Simulation summary

Within r2SCAN, orthorhombic Zn2Ta2Mo3N8 [Cmcm, no. 63] is found to have a cell volume V of 622.2 Å³ and a number of atoms in the cell of 60.